Computed values

crystal, functional, remark, result, observed
TaN (100)–1L-ZrNCl interface, r2SCAN+rVV10 with HSE06 band edges, "this method failed a lab check: a barrier's change between two contacts, against spectra", n-type SBH -0.181 eV; p-type SBH 3.06 eV, -
Y/diamond (111) contact, r2SCAN with HSE06 band edges, this method failed its lab check, n-type SBH 3.96 eV; p-type SBH 1.34 eV, -
PtGe/3C-SiC (100) contact, r2SCAN with HSE06 band edges, this method failed its lab check, n-type SBH 0.75 eV; p-type SBH 1.47 eV, -
Fm-3m La(111) on P63/mmc WS2(0001), r2SCAN+rVV10 with HSE06 band edges, this method failed a lab check: a barrier's change between two metals on one substrate, n-type SBH 0.50 eV; p-type SBH 1.01 eV, -
CoSi2 (110)–1L-SnSe2 interface, r2SCAN+rVV10 with HSE06 band edges, "the sheet didn't stay whole; this method failed a lab check: a barrier's change between two contacts, against spectra", n-type SBH 0.316 eV; p-type SBH 1.119 eV, -
CaSi on InGaAs2(110), r2SCAN with HSE06 band edges, this method failed a lab check: a barrier's change between two contacts on one III–V crystal; this method failed a lab check: a barrier's change between two nitrides or other such compounds on Si or Ge, n-type SBH -0.39 eV; p-type SBH 0.91 eV, -
film of Pt (111) [Fm-3m] on Ga2O3 (0001) [R-3c], r2SCAN+rVV10 with HSE06 band edges, this method failed a lab check: a barrier's change between two metals on one substrate, n-type SBH 1.87 eV; p-type SBH 2.77 eV, "Pt on Ga2O3 (β): Schottky barrier for electrons = 1.15 eV (1e+16 carriers per cm³, n-type, ideality factor 1.0, I-V and C-V)"
NbPtSi on GaAs(001), r2SCAN with HSE06 band edges, this method failed its lab check, n-type SBH 0.74 eV; p-type SBH 0.48 eV, -
Pd (001) coating on Y2SiO5 (−111) (X2 oxyorthosilicate type), r2SCAN+rVV10 with HSE06 band edges, -, n-type SBH 3.39 eV, -
Fm-3m Al(110) on C2/m Sc2Si2O7(110), r2SCAN+rVV10 with HSE06 band edges, this method failed a lab check: a barrier's change between two metals on one substrate, n-type SBH 1.05 eV; p-type SBH 5.33 eV, -
monolayer WSe2 on Pt(100), r2SCAN+rVV10 with HSE06 band edges, "this method failed a lab check: a barrier's change between two contacts, against spectra", n-type SBH 1.07 eV; p-type SBH 0.679 eV, -
film of a-Ti0.7Si0.3O2 on GaN, r2SCAN with hybrid band edges, a learned potential made the glass; this method failed a lab check: barrier for electrons, conduction-edge offset (Ti0.7Si0.3O2 relative to GaN) 1.267 eV, -